Computed values

crystal & space group & theory & result \\
\hline
PbSiCSn & Pmm2 & PET-OMAD-S (machine-learned potential) & unit-cell volume 87.95 Å³; number of atoms in the cell 4; volume per atom 21.99 Å³ \\
IrTi7 & P2/m & DFT (PBEsol) & unit-cell volume (8 atoms) 127.0 Å³ \\
Ta$_{4}$W$_{3}$Mo$_{4}$ & C2/m & DFT (r2SCAN) & unit cell volume (22 atoms) 361.9 Å³ \\
cuprite-type silver(I) oxide & Pn$\bar{3}$m & DFT (LDA) & conventional cell volume 99.86 Å³; number of formula units Z 2; volume per atom 16.64 Å³ \\
BaHfAu$_{2}$Ga$_{2}$ & P$\bar{6}$m2 & SCAN+rVV10 & volume of the conventional unit cell (6 atoms) 132.5 Å³ \\
BaGa(BO3)F2 & P63/m & DFT (r2SCAN) & cell volume 198.7 Å³; number of atoms in the cell 16 \\
ordered HgTe$_{0.5}$S$_{0.5}$ & P4/mmm & DFT (PBEsol) & volume of the unit cell (4 atoms) 96.15 Å³; volume per atom 24.04 Å³ \\
RhSn & Pm$\bar{3}$m & r²SCAN+rVV10 & conventional cell volume 33.50 Å³; number of atoms in the cell 2; volume per atom 16.75 Å³ \\